1. orthorhombic AuNiCuO4 [Imma]: r2SCAN+U nearest neighbours (Cu–O) 1.97 Å, nearest neighbours (Au–O) 2.03 Å, nearest neighbours (Ni–O) 2.04 Å
2. rhombohedral RhFeNi2O6 [R3]: r2SCAN+U log moment slope with log volume 0.52, hydrostatic bulk modulus 201 GPa
3. beta-strontium disilicide [I41/amd], substitutional Zr impurity at the Sr site, 1-in-10 replacement: GGA-PBEsol substitution energy 0.6 eV
4. triclinic NbCaO4 [P-1]: r2SCAN+rVV10 net magnetic moment 0.0 μB per atom
5. rhombohedral InSiTe3 [R-3]: HSE06 with spin-orbit coupling theoretical band gap 1.1 eV
6. Fe3Mo2F15 [C2/m]: r2SCAN+U bulk modulus 46 GPa
7. monoclinic NbCuO3 [P21/c], conduction electrons: HSE06+SOC Seebeck coefficient at 900 K (doping 1e+18 per cm³) -742 μV/K, Seebeck coefficient at 900 K (doping 1e+19 per cm³) -544 μV/K, Seebeck coefficient at 900 K (doping 1e+20 per cm³) -350 μV/K, Seebeck coefficient at 900 K (doping 1e+21 per cm³) -176 μV/K
8. trigonal NiS2O6F2 [P-3]: r2SCAN+U+rVV10 formation energy -1.6 eV per atom